Computed values

MoAsTeSe (space group P-3m1, no. 164) was studied in r2SCAN+D4, averaged at 300 K, where its mean hole mass equals 1.24 mₑ.
Within r2SCAN, averaged at 300 K, InGeTe3 (space group R-3, no. 148) is found to have a mean hole mass of 0.65 mₑ.
Ag3P16I3 (space group Pmn21, no. 31) was studied in r2SCAN, averaged at 300 K, where its mean hole mass equals 0.37 mₑ.
Within r2SCAN, averaged at 300 K, AgNbO3 (space group Ima2, no. 46) is found to have a mean hole mass of 4.39 mₑ.
Within r2SCAN, averaged at 300 K, TeO2 (space group P21/c) is found to have a mean hole mass of 1.13 mₑ.
SiAsH (space group P21/m) was studied in r2SCAN+rVV10, averaged at 300 K, where its mean hole mass equals 0.49 mₑ.
Within r2SCAN+U+rVV10, averaged at 300 K, Cs2CdVBr6 (space group Fm-3m) is found to have a mean hole mass of 4.41 mₑ.
Hg4SiO4 (space group I41/a) was studied in r2SCAN, averaged at 300 K, where its mean hole mass equals 1.44 mₑ.
LiAg3Br4 (space group Pm-3m) was studied in r2SCAN+rVV10, averaged at 300 K, where its mean hole mass equals 0.73 mₑ.
Within r2SCAN, averaged at 300 K, monoclinic GaAlO3 (space group C2/m, no. 12) is found to have a mean hole mass of 3.49 mₑ.
Within r2SCAN, averaged at 300 K, In2TeSe (space group R3m, no. 160) is found to have a mean hole mass of 0.34 mₑ.
Within r2SCAN+rVV10, averaged at 300 K, Bi2Zn5S8 (space group P-4m2, no. 115) is found to have a mean hole mass of 2.39 mₑ.